Calculations on TlAc2CuSe4 (I-42d) with r2SCAN+rVV10 yield a density ρ of 7.68 g/cm³ and an E_coh per atom of 4.70 eV atom⁻¹. Calculations on the Gd-Mg-Au compound Gd2Mg3Au5 (I4/m) with GGA-PBE yield a density ρ of 10.94 g/cm³, a signed distance to the hull of all other phases (positive above) of 16 meV/atom, an E_coh per atom of 3.42 eV atom⁻¹ and a density of states at the Fermi energy of 0.59 per eV per atom.